orthorhombic Ru3ZnAl4 [Pmmm, #47] by r2SCAN+SOC => unit cell volume (8 atoms) 107.7 Å³
Au2CuSn [P4/mmm] by PET-OMat-S (machine-learned potential) => cell volume (Z = 1) 72.13 Å³
tetragonal Zr4CuZn [P4/mcc, #124] by r2SCAN => cell volume V (Z = 2) 234.0 Å³
AcPdSi3 [I4mm] by r2SCAN => unit cell volume (10 atoms) 193.2 Å³, volume per atom 19.32 Å³
tetragonal BST50 (BaSrTi2O6) [P4/mmm, #123] by PBEsol => volume of the unit cell 122.4 Å³, number of atoms in the cell 10
tetragonal BaCaNb2O6 [P4/mmm, #123] by PET-MAD-S 1.6 (machine-learned potential) => unit cell volume 132.6 Å³, number of atoms in the cell 10
tetragonal TeSe [I4/mmm, #139] by PET-MAD-S 1.6 (machine-learned potential) => volume of the conventional unit cell 437.5 Å³, number of atoms in the cell 16
GaSi5 [P-6m2] by r2SCAN => volume of the conventional unit cell (6 atoms) 86.94 Å³
Y3InSe6 [Cmc21] by r2SCAN+rVV10 => conventional cell volume 1062 Å³, number of atoms in the cell 40, volume per atom 26.54 Å³
Sr24Hf3WO32 [P4/mmm] by r2SCAN => unit cell volume 1036 Å³, number of formula units Z 1
chalcopyrite AgInSe2 [I-42d] by HSE06 => cell volume V (Z = 4) 452.3 Å³
tetragonal La2Ni2O5 [P42/m, #84] by PET-MAD-S 1.6 (machine-learned potential) => volume of the conventional unit cell 235.6 Å³, number of formula units Z 2
tetragonal In3GaP4 [I422, #97] by PET-MAD-S 1.6 (machine-learned potential) => volume of the unit cell 316.5 Å³, number of formula units Z 2, volume per atom 19.78 Å³
trigonal CsNa2ScP2O8 [P-3m1, #164] by HSE06 => unit-cell volume (14 atoms) 193.3 Å³
orthorhombic Pb2TeSe [Pmmm, #47] by LDA => cell volume V (12 atoms) 354.8 Å³, volume per atom 29.57 Å³
monoclinic Ni2WO6 [C2/c, #15] by r2SCAN+U => unit cell volume 427.3 Å³, number of formula units Z 4, volume per atom 11.87 Å³
cubic La6Al2NO [Fm-3m, #225] by r2SCAN => volume of the unit cell (Z = 4) 1038 Å³
L12 LuPt3 [Pm-3m, #221] by optB88-vdW => conventional cell volume 68.16 Å³, number of atoms in the cell 4
hexagonal Co3Ru [P-6m2, #187] by BEEF-vdW => volume of the unit cell 47.40 Å³, number of formula units Z 1
La2Ir6Zn [P-3m1] by r2SCAN => unit cell volume 166.5 Å³, number of formula units Z 1
rhombohedral TiMoCN [R3m, #160] by LDA => unit cell volume (hexagonal axes) 116.2 Å³, number of atoms in the cell 12
orthorhombic Ca3Ni2In7 [Cmmm, #65] by r2SCAN => cell volume V (24 atoms) 578.4 Å³
MoSSe [P-6m2] by optB88-vdW => cell volume 119.6 Å³, number of formula units Z 2
Mg2Mn2S3Se [R3m] by HSE06 (remark: not the ground state) => conventional cell volume (hexagonal axes, 24 atoms) 565.4 Å³